Calculated properties

Calculations on tetragonal Sc₂TiRh₃ (space group P4/mmm, #123) with DFT (r2SCAN) yield an interband ε2 (0.5 eV) of 62, an interband ε2 (0.75 eV) of 46, an interband ε2 (1 eV) of 37, an interband ε2 (1.25 eV) of 26, an interband ε2 (1.5 eV) of 18 and an interband ε2 (2 eV) of 12. With DFT (r2SCAN), we obtain for tetragonal Nb₅Si₂Sb (space group I4/mcm, #140) an interband ε2 (3 eV) of 13 and an interband ε2 (5 eV) of 12. With DFT (r2SCAN), we obtain for Ni4Al (space group I4/m) an interband ε2 (3 eV) of 9.0 and an interband ε2 (5 eV) of 7.2. With DFT (r2SCAN), we obtain for ScHfZr (space group I4mm) an interband ε2 (3 eV) of 12 and an interband ε2 (5 eV) of 7.1. Calculations on monoclinic ZrPdPt₄ (space group C2/m, #12) with DFT (r2SCAN) yield an interband ε2 (3 eV) of 15 and an interband ε2 (5 eV) of 9.2. Calculations on trigonal HfTi₂C₃ (space group P-3m1, #164) with DFT (r2SCAN) yield an interband ε2 (3 eV) of 14 and an interband ε2 (5 eV) of 11. Calculations on tetragonal Ti₁₀AuSb₅ (space group I422, #97) with DFT (r2SCAN) yield an interband ε2 (3 eV) of 14 and an interband ε2 (5 eV) of 10. Calculations on tetragonal CaLa₂MgNi (space group P4/mmm, #123) with DFT (r2SCAN) yield an interband ε2 (0.5 eV) of 61, an interband ε2 (0.75 eV) of 40, an interband ε2 (1 eV) of 26, an interband ε2 (1.25 eV) of 23, an interband ε2 (1.5 eV) of 18 and an interband ε2 (2 eV) of 17. With DFT (r2SCAN), we obtain for tetragonal La₂MoC₂ (space group P4₂/mnm, #136) an interband ε2 (3 eV) of 13 and an interband ε2 (5 eV) of 9.4. With DFT (r2SCAN), we obtain for Fe7Zn (space group Fm-3m) an interband ε2 (0.5 eV) of 173, an interband ε2 (0.75 eV) of 58, an interband ε2 (1 eV) of 30, an interband ε2 (1.25 eV) of 23, an interband ε2 (1.5 eV) of 22 and an interband ε2 (2 eV) of 17. With DFT (r2SCAN), we obtain for BaSrGe4 (space group Immm) an interband ε2 (3 eV) of 12 and an interband ε2 (5 eV) of 6.9. Calculations on tetragonal CaCrNiP₂ (space group I-4m2, #119) with DFT (r2SCAN) yield an interband ε2 (0.5 eV) of 27, an interband ε2 (0.75 eV) of 24, an interband ε2 (1 eV) of 19, an interband ε2 (1.25 eV) of 16, an interband ε2 (1.5 eV) of 14 and an interband ε2 (2 eV) of 14.